When the (100) surface of Ag2InBS4 (I-4) (5.5 Å film) is calculated with HSE06, the E_vac − E_CBM is 3.81 eV.
We ran rev-vdW-DF2 on K2ThI6 (P-31m, trigonal) and found that its mh* (harmonic average over directions) is 1.000 mₑ.